Simulation summary

Calculations on Hf3CN2 in I4/mmm with MACE-MPA-0 (machine-learned potential) yield a unit cell volume of 141.9 Å³ and a number of atoms in the cell of 12.
With r2SCAN, we obtain for Tl3Mg2F7 in #65 a unit cell volume (24 atoms) of 368.6 Å³.
With r2SCAN, we obtain for VW12Pb in I4/mmm a unit cell volume (56 atoms) of 936.9 Å³.
With SevenNet-l3i5+D3(BJ) (machine-learned potential), we obtain for ScSbSe2Te in #160 a unit cell volume (hexagonal axes, Z = 3) of 403.8 Å³ and a volume per atom of 26.92 Å³.
With PBE+D3(BJ), we obtain for PbMgSe2 in #187 a unit cell volume of 261.7 Å³, a number of atoms in the cell of 8 and a volume per atom of 32.71 Å³.
With r2SCAN, we obtain for Ca8Ni in #225 a unit cell volume (Z = 4) of 1392 Å³.
With MACE-MPA-0 (machine-learned potential), we obtain for MnCoSi in #189 a unit cell volume (Z = 3) of 106.2 Å³ and a volume per atom of 11.80 Å³.
Calculations on Ba2CrO4 in #14 with r2SCAN+U yield a unit cell volume (28 atoms) of 476.8 Å³.
Calculations on CeNiIr4 in #160 with r2SCAN yield a unit cell volume (hexagonal axes, 18 atoms) of 291.8 Å³.
Calculations on Ta2Pd3 in #139 with PBEsol yield a unit cell volume of 155.6 Å³, a number of atoms in the cell of 10 and a volume per atom of 15.56 Å³.
Calculations on PbTiTaO6 in P-31c with r2SCAN yield a unit cell volume of 230.9 Å³ and a number of atoms in the cell of 18.
Calculations on Rh2SnSi in #59 with r2SCAN yield a unit cell volume of 131.6 Å³, a number of formula units Z of 2 and a volume per atom of 16.45 Å³.
With rVV10, we obtain for ordered SnSe0.5Te1.5 in #156 a unit cell volume (6 atoms) of 194.0 Å³.
With MS0, we obtain for In2Ga5AlN8 in P3m1 a unit cell volume of 196.2 Å³, a number of formula units Z of 1 and a volume per atom of 12.26 Å³.
Calculations on Li2SrAsH in #63 with PBEsol yield a unit cell volume (20 atoms) of 335.3 Å³.
Calculations on ReCr2O6 in P42/mnm with CHGNet 0.3.0 (machine-learned potential) yield a unit cell volume of 195.0 Å³ and a number of formula units Z of 2.
Calculations on xenotime yttrium phosphate with r2SCAN yield a unit cell volume of 287.3 Å³, a number of formula units Z of 4 and a volume per atom of 11.97 Å³.
Calculations on Ba2CoGe in Cm with PET-OMat-S (machine-learned potential) yield a unit cell volume (Z = 2) of 275.5 Å³.
Calculations on perovskite SrVO3 with HSE06 yield a unit cell volume of 56.55 Å³ and a number of formula units Z of 1.
Calculations on AuSbTe in #12 with r2SCAN+rVV10 yield a unit cell volume (Z = 4) of 310.2 Å³.
With SCAN, we obtain for LiYAuAl in #216 a unit cell volume (16 atoms) of 291.8 Å³ and a volume per atom of 18.24 Å³.
With EAM (force field), we obtain for NiAu4Ag in #123 a unit cell volume of 95.75 Å³ and a number of formula units Z of 1.
Calculations on Y4Fe3C3 in P-43n with r2SCAN yield a unit cell volume (20 atoms) of 376.2 Å³ and a volume per atom of 18.81 Å³.
With MACE-MPA-0 (machine-learned potential), we obtain for BaBi2O6 in #162 a unit cell volume of 167.2 Å³ and a number of atoms in the cell of 9.